Calculated properties

formula & space group & case & theory & result \\
\hline
LaY2P3 & P-3m1 & - & r²SCAN & energy above hull (E_hull) 16 meV atom⁻¹; cohesive energy per atom 5.56 eV atom⁻¹; DOS(EF) 0.06 per eV per atom; Sommerfeld parameter γ from the bare DOS at EF 0.84 mJ/(mol K²); density 4.62 g/cm3 \\
Ni8BeGe3 & Pm & element: Be & a learned potential, harmonic, on a structure that the potential relaxed and DFT didn't & edge ratio ν_high/ν_low of the lowest-lying vibrational band gap predicted by an ML potential (1 for a gapless spectrum) 1.1; ZPE (MLIP) 39.1 meV atom⁻¹; vibrational entropy at 298 K by a learned potential 338 J/(mol K); beryllium phonon band centre from a machine-learned interatomic potential 397 cm⁻¹; 1D u_rms (Be, 298 K, ML potential) 0.099 Å \\
Ta2WMoC2 & Pm & - & PBEsol+DMFT & γ 6.480 mJ/(mol K²) \\
CoSb2 & I4/mcm & - & PBEsol+DMFT & γ 8.883 mJ/(mol K²) \\